At the DFT (r2SCAN) level, Mg(SeCN)2 (space group C2/m) shows an ε∞ of 3.45.

According to DFT (PBE), Li7CuO2(O2)4 (space group C2/m) has a density ρ of 2.78 g/cm³, an energy relative to competing phases of 44 meV atom⁻¹, an E_coh per atom of 3.72 eV per atom and a N(EF) of 0.14 per eV per atom.

At the PBE+D3(BJ) level, an isolated sheet of ordered Zr0.5Ti0.5AsBr (space group P2/m) (2-layer-thick film) shows a cleavage energy Ecl of 0.49 J m-2.

According to r2SCAN+U, AlCrSbO6 (space group P4_2nm) has a mean atomic volume of 9.9 Å^3/atom.

According to r2SCAN, of the electrons alone, at long wavelengths, LaZrTaO6 (space group P321) has an index of refraction (n) of 2.100 and a Δn of 0.013.

According to HSE06+D3, (C4H8O2)(Cl2) (space group C2/m) has a calculated smallest direct band-gap energy Eg,dir of 3.89 eV and a density ρ of 1.58 g/cm³.

At the DFT (r2SCAN) level, Al2SiO5 (space group P21/m) shows a bulk modulus K of 133 GPa. When Al2SiO5 (phase not stated) is measured, the bulk modulus is 156 GPa.

According to DFT (r2SCAN), Mg(HCO2)2 (space group P2_1/c) has a mean atomic volume of 10.1 Å^3/atom.

According to PBEsol, Al2O3: the α-Al2O3(0001) surface with 2 F, 2 O and 2 H added, structure c6c3c1 has an energy relative to the starting structure of -0.52 eV.

According to optB88-vdW, WC-type HfS (space group P-6m2) has a mean atomic volume of 17.3 Å^3/atom.

At the r2SCAN+D3(BJ)-ATM level, sulvanite-type Cu3NbS4 shows a static dielectric constant ε0 of 6.6.

At the Stillinger-Weber (force field) level, ordered Cd0.25Hg0.75S (space group P-43m) shows a ΔE_mix vs. F-43m HgS and F-43m CdS of 0.033 meV atom⁻¹.

According to optB86b-vdW, Bi2Ta3S6 (space group P6_3/mcm) has a density ρ of 7.74 g/cm³, an energy relative to competing phases of -32 meV atom⁻¹ and a N(EF) of 0.29 per eV per atom.

At the DFT (PBEsol) level, LiAgCl2 (space group P4/mmm) shows a hole effective mass mh* harmonically averaged over directions of 0.628 m_0, a Hill shear modulus of 13.09 GPa, an aggregate Young's modulus Y (VRH) of 35.90 GPa, a maximum zone-centre vibrational frequency of the computational cell of 211.5 cm^-1, a ΔE_mix vs. Fm-3m AgCl and Fm-3m LiCl of 26.86 meV atom⁻¹ and an isotropic Poisson ratio (VRH) of 0.371.

At the DFT (PBE) level, Cs4PbMnS4 (space group I222) shows a largest atom-resolved magnetic moment of 4.04 Bohr magnetons, a volume magnetization μ0M of 0.00 T and a magnetic energy difference ΔE = E_other − EFM (lowest-energy other order) of -1 meV per magnetic atom.

At the hybrid DFT (HSE06) level, BiSc(BO3)2 (space group R-3) shows a calculated electronic band gap of 5.13 eV.